First-principles data

[PBE+U] Ca3V2O8 [C2/m]: magnetic moment per formula unit = 0.00 μB